{"formula": "magnesium manganese phosphide (MgMnP)", "sg": "#129", "xc": "r2SCAN", "volume-normalized absorption cross section of a small nanosphere in water (400–700 nm) [μm²/μm³]": 13, "volume-normalized absorption cross section of a small nanosphere in water (700–1350 nm) [μm²/μm³]": 5.0}
{"formula": "Y2Rh5Ga4 intermetallic", "sg": "#69", "xc": "r2SCAN", "volume-normalized absorption cross section of a small nanosphere in water (400–700 nm) [μm²/μm³]": 21, "volume-normalized absorption cross section of a small nanosphere in water (700–1350 nm) [μm²/μm³]": 4.3}
{"formula": "La3Au2Sn2 intermetallic", "sg": "#12", "xc": "r2SCAN", "volume-normalized absorption cross section of a small nanosphere in water (400–700 nm) [μm²/μm³]": 18, "volume-normalized absorption cross section of a small nanosphere in water (700–1350 nm) [μm²/μm³]": 6.9}
{"formula": "Sn3PSe2", "sg": "#139", "xc": "r2SCAN+rVV10", "volume-normalized absorption cross section of a small nanosphere in water (400–700 nm) [μm²/μm³]": 8.9, "volume-normalized absorption cross section of a small nanosphere in water (700–1350 nm) [μm²/μm³]": 3.6}
{"formula": "MgNi5Al4 intermetallic", "sg": "#123", "xc": "r2SCAN", "volume-normalized absorption cross section of a small nanosphere in water (400–700 nm) [μm²/μm³]": 22, "volume-normalized absorption cross section of a small nanosphere in water (700–1350 nm) [μm²/μm³]": 7.9}
{"formula": "Y2Au3Zn intermetallic", "sg": "#69", "xc": "r2SCAN", "volume-normalized absorption cross section of a small nanosphere in water (400–700 nm) [μm²/μm³]": 33, "volume-normalized absorption cross section of a small nanosphere in water (700–1350 nm) [μm²/μm³]": 5.0}
{"formula": "VMnFeIr", "sg": "F-43m", "xc": "r2SCAN", "volume-normalized absorption cross section of a small nanosphere in water (400–700 nm) [μm²/μm³]": 9.0, "volume-normalized absorption cross section of a small nanosphere in water (700–1350 nm) [μm²/μm³]": 2.7}
{"formula": "LaCuGaAl2 intermetallic", "sg": "#44", "xc": "r2SCAN", "volume-normalized absorption cross section of a small nanosphere in water (400–700 nm) [μm²/μm³]": 13, "volume-normalized absorption cross section of a small nanosphere in water (700–1350 nm) [μm²/μm³]": 4.6}